Ni3N (space group P-6m2) / PBEsol+DMFT / electronic heat capacity coefficient γ 28.372 mJ/(mol K²)
CoAu2CuSn2 (space group Immm), uniaxial strain ∥ [100]: +1.5%, transverse dimensions constant / PBEsol+DMFT (remark: not the ground state) / electronic heat capacity coefficient γ 19.116 mJ/(mol K²)
Y3RuNi2 (space group P4/mmm) / PBEsol+DMFT / electronic heat capacity coefficient γ 8.580 mJ/(mol K²)
CrAl12, (001) thin film, approximately 8 Å thick / PBEsol+DMFT / electronic heat capacity coefficient γ 23.65 mJ/(mol K²)